Calculated properties

## GaInZnO4 (R3m, rhombohedral), silver at an interstitial site
HSE06 results
transition level above valence band (+3/+2): 0.08 eV
transition level below conduction band (+3/+2): 2.95 eV
transition level above valence band (+2/+1): 0.61 eV
transition level below conduction band (+2/+1): 2.42 eV
transition level above valence band (+1/0): 3.00 eV
transition level below conduction band (+1/0): 0.03 eV

## PdSeO4 (C2/c, monoclinic), cobalt replacing palladium, Δμ from equilibrium with the host's decomposition products
r2SCAN with HSE06 band edges results
formation energy with Fermi level in mid gap: 0.62 eV

## Fe2AlSi (Pm-3m)
r2SCAN with spin–orbit coupling results
orbital moments (spins along a, Fe): 0.014 μB

## PdAgF6 (P-1, triclinic), T = 300 K
r²SCAN results
median speed (heat carriers along the worst direction): 1.7 km/s
median lifetime (heat carriers along the worst direction): 4.9 ps

## Al2PtIr (Fm-3m, cubic)
optB88-vdW results
density of states within about 0.2 eV of the Fermi level: 0.588 states/eV per atom
mean Fermi velocity: 5.283 10⁵ m/s

## SnCa5Se6 (C2/m, monoclinic), T = 300 K
r2SCAN+rVV10 results
lattice thermal conductivity within one 100 nm grain (a): 3.1 W/(m K)
lattice thermal conductivity within one 100 nm grain (b): 2.7 W/(m K)
lattice thermal conductivity within one 100 nm grain (c): 3.1 W/(m K)

## ReW9 (P4/mmm, tetragonal), partner: Cu(001), face: (0 0 1)
r2SCAN+rVV10 results
work of adhesion to Cu(001) by r2SCAN+rVV10: 4.15 J/m²
wetting ratio with Cu(001) by r2SCAN+rVV10: 1.01

## Ga3Pu (P63/mmc, hexagonal)
r²SCAN results
largest spin moment within a sphere: 5.00 μB

## PtNi8Ca3 (R-3m, rhombohedral)
r²SCAN results
mean Bader basin volume (Ca): 12.3 Å³
mean Bader basin volume (Ni): 14.4 Å³
mean Bader basin volume (Pt): 23.3 Å³

## CoCuAc2O6 (C2/m, monoclinic)
r2SCAN+U results
site moments (Cu): -0.85 μB
site moments (Co): 2.76 μB

## PuCdRb2O6 (Fm-3m, cubic)
HSE06 results
computed band gap: 2.15 eV

## Sn2CdPb2S5 (R-3m, rhombohedral)
mBEEF results
hole mass (harmonic mean over directions): 0.237 m_e

## Au4MgCa (F-43m, cubic)
HSE06 results
computed band gap: 0.00 eV

## Sn2ZnCuBa2 (P-6m2, hexagonal)
r²SCAN results
volume: 31.0 Å³ per atom

## Cd7MgO8 (P3m1, trigonal)
r²SCAN results
elastic constant (C11): 143 GPa
elastic constant (C12): 106 GPa
elastic constant (C13): 93.8 GPa
elastic constant (C33): 109 GPa
elastic constant (C44): 21.6 GPa
elastic constant (C14): -0.4 GPa

## Ca4Fe (Pm-3m), on the lattice of Ca4Pt
PET-OMat-S (machine-learned potential) results
lowest optical phonon at the zone centre (negative if imaginary): 75.08 cm⁻¹

## Au3Yb (Pmmn, orthorhombic)
r²SCAN results
states at the Fermi level per eV per atom of its element (Yb 5d): 0.46
states at the Fermi level per eV per atom of its element (Yb 4f): 3.66
states at the Fermi level per eV per atom of its element (Au 5d): 0.069

## Ca3SrO4 (Cmmm, orthorhombic)
r²SCAN results
formation energy: -3.14 eV per atom

## Ba2Cu6GaSi (R-3m)
r²SCAN results
states at the Fermi level: 0.45 per eV per atom

## monoclinic CaGa4O7(100)/cubic CsCl(100) heterojunction
r2SCAN+rVV10 with HSE06 band edges results
valence offset (film less substrate): -0.407 eV
conduction offset (film less substrate): -2.51 eV

## AlMo4Te4Se4 (F-43m)
r²SCAN results
magnetic moment: 0.08 μB per atom

## InPt6Sb (P4/mmm, tetragonal), 121Sb Mössbauer spectrum
r²SCAN results
isomer shift against InSb (Sb): 0.65 mm/s
quadrupole coupling (Sb): -0.02 mm/s
field gradient Vzz (Sb): 0.055 ×10²¹ V/m²
field gradient's asymmetry (Sb): 0.00

## AuCo2MnN (P4/mmm, tetragonal)
r2SCAN with spin–orbit coupling results
orbital moments (spins along a, Co): 0.065 μB

## Ni9V2As (P4/mmm, tetragonal)
r²SCAN results
absorption of a small sphere in water (400 to 700 nm): 9.7 μm²/μm³
absorption of a small sphere in water (700 to 1350 nm): 2.7 μm²/μm³